First-principles data

compound & symmetry & functional & maximum on-site magnetic moment [Bohr magnetons] & magnetic polarization J [T] & ferromagnetic stabilization energy relative to the lowest competing magnetic order [meV per magnetic atom] \\
\hline
CrF2K & I4/mcm & r2SCAN+U & 3.29 & 0.00 & -146 \\